First-principles data

With DFT-PBEsol, we obtain for BaScRhO6 [P312] a cell volume of 137.7 Å³ and a number of atoms in the cell of 9.
With DFT-PBE, we obtain for YSc$_{2}$In$_{3}$N$_{6}$ [#12] a cell volume of 311.5 Å³, a number of atoms in the cell of 24 and a volume per atom of 12.98 Å³.
With DFT-r2SCAN, we obtain for KPdSb [#63] a cell volume V of 317.3 Å³ and a number of atoms in the cell of 12.
Calculations on Eu2Co3RuSi4 [C222] with DFT-r2SCAN yield a unit cell volume of 316.5 Å³ and a number of atoms in the cell of 20.
Calculations on MgZrOsSn [#216] with DFT-r2SCAN yield a unit-cell volume (Z = 4) of 285.8 Å³ and a volume per atom of 17.86 Å³.
Calculations on Cs$_{3}$LaH$_{6}$ [#225] with DFT-HSE06 yield a cell volume (Z = 4) of 1148 Å³ and a volume per atom of 28.70 Å³.
With DFT-r2SCAN, we obtain for alpha-CaAlF5 [C2/c] a unit cell volume of 365.4 Å³, a number of formula units Z of 4 and a volume per atom of 13.05 Å³.
With DFT-PBEsol, we obtain for BaSrRu$_{2}$O$_{6}$ [#194] a unit cell volume (20 atoms) of 256.3 Å³.
Calculations on Ti$_{4}$AgZn [#123] with DFT-r2SCAN yield a cell volume of 99.46 Å³ and a number of atoms in the cell of 6.
With DFT-PBE, we obtain for D022 VAl$_{3}$ [#139] a volume of the unit cell of 117.8 Å³ and a number of formula units Z of 2.
With r2SCAN+rVV10, we obtain for HfMnFeP$_{2}$ [#22] a volume of the unit cell of 251.7 Å³, a number of atoms in the cell of 20 and a volume per atom of 12.59 Å³.
With Hartree-Fock, we obtain for In$_{2}$Ga$_{2}$PSb$_{3}$ [#156] a volume of the unit cell of 247.2 Å³ and a number of formula units Z of 1.
With PET-MAD-S 1.6 (machine-learned potential), we obtain for Y$_{4}$Ga$_{3}$AlN$_{8}$ [#81] a unit cell volume of 223.9 Å³ and a number of atoms in the cell of 16.
Calculations on In$_{2}$Sb [#12] with DFT-PBEsol yield a unit cell volume of 316.5 Å³ and a number of atoms in the cell of 12.
With DFT-r2SCAN, we obtain for Sc$_{4}$CNS$_{2}$ [#10] a unit cell volume (Z = 1) of 118.5 Å³.
Calculations on Sc$_{4}$Te$_{5}$Se [#5] with PET-OMAD-S (machine-learned potential) yield a cell volume (20 atoms) of 565.7 Å³.